DFT results

Task: estimate the r²SCAN result for Mg5CrS6 in C2/m.
Answer: MFA critical temperature Tc 18 K, Curie–Weiss temperature -14 K, magnon energy bandwidth 2.6 meV and maximum magnon propagation speed 2.2 km/s

Task: estimate the r²SCAN result for tetragonal Al3 Cu1 Mo2 in P4/mmm (+1% (001) biaxial strain).
Answer: density of states within about 0.2 eV of the Fermi energy 0.513 states/eV per atom, E(ε) − E(0) 2.436 meV atom⁻¹ and direction-averaged in-plane stress σip (positive for tension) 2.529 GPa

Task: estimate the r²SCAN result for tetragonal palladium oxide in P4_2/mmc.
Answer: single-crystal elastic constant C11 250 GPa, single-crystal elastic constant C12 95.6 GPa, single-crystal elastic constant C13 162 GPa, single-crystal elastic constant C33 355 GPa, single-crystal elastic constant C44 24.6 GPa and single-crystal elastic constant C66 17.5 GPa

Q: What does r2SCAN+rVV10 give for hexagonal K1 Na1 S2 in P-62m?
A: The mean atomic volume is 26.1 Å³ per atom.

Q: What does r2SCAN+rVV10 give for rhombohedral Cu1 Ge2 O6 Sn1 in R3?
A: The lowest q = 0 optical phonon frequency ν_opt (minus sign if imaginary) is 81.15 cm-1.

Q: What does RPBE give for the monoclinic K2 S2 Sn1(100) surface in P2_1/c (remark: relaxed again to an a axis 11% longer than its try's)?
A: The energy of hydrogen adsorption with the revised Perdew–Burke–Ernzerhof (RPBE) functional is 1.08 eV.

Q: What does r²SCAN give for Ba5Au2O8 in I4/mmm (at 600 K)?
A: The phonon frequency below which 50% of the heat is carried is 53 cm-1 and the phonon frequency below which 90% of the heat is carried is 355 cm-1.

Task: estimate the SG4 result for RbKBaSnI6 in R3.
Answer: harmonic average of the effective mass of holes over crystal directions 1.264 mₑ

Q: What does r²SCAN give for a random solid solution of Co2Mn0.25Ta0.75Al in Fm-3m?
A: The alloy mixing energy E_mix is -6.0 meV atom⁻¹, the alloy interaction parameter is -0.128 eV per shared site, the spin magnetisation per atom is 0.62 μB/atom, the ρ is 9.67 g/cm³ and the V/V_Vegard − 1 is 0.6 %.

Q: What does r2SCAN+SOC give for Zr3Ga2 in P4/mbm?
A: The heat of formation is -0.62 eV per atom.

Task: estimate the r2SCAN+rVV10 result for a-Ge33S30Se37 (remark: a learned potential made the glass).
Answer: ion-clamped dielectric constant 5.54 and εs 7.95

Q: What does r²SCAN give for hexagonal In5 Sr1 V3 in P6/mmm?
A: The calculated band gap is 0.00 eV.

Task: estimate the r²SCAN result for C54 titanium digermanide in Fddd.
Answer: unscreened Drude plasma energy 5.03 eV, lowest principal unscreened plasma frequency 4.91 eV, lowest plasmon energy 18.36 eV, solar absorptance of an opaque sample 43 %, visible light transmission (VLT) through a 10 nm film 20 % and hyperbolic bandwidth 0.00 eV

Task: estimate the r2SCAN+U result for monoclinic Ag1 Cu1 Fe1 O4 in C2/m.
Answer: ΔE to next VB (same spin) 0.21 eV

Task: estimate the r2SCAN+SOC result for holes in tetragonal Cu2 Mo1 Te4 in I-42m (remark: The undoped crystal's own electrons and holes change the coefficient by 10 μV/K or more up to 10¹⁹ per cm³ at 600 K and up to 10²⁰ at 900 K, and the second set's often at heavier doping and lower temperature too. Those values hang on the gap, and on giving electrons and holes the same relaxation time. r2SCAN usually makes a gap too narrow. HSE06 gives these bands a gap of 0.71 eV).
Answer: peak relaxation-time-normalized power factor at 600 K with S at least 100 μV K⁻¹ in absolute value 20 ×10¹⁰ W/(m K² s)

Q: What does a dielectric-dependent hybrid+SOC give for the Pb0.5Ca0.5SnO3/La0.5Y0.5Ga0.25Sc0.75O3 interface, strained to SrTiO3 (001)?
A: The barrier height for holes going from the first layer to the second layer is 0.900 eV, the calculated Eg(first layer) is 3.514 eV and the calculated Eg(second layer) is 6.524 eV.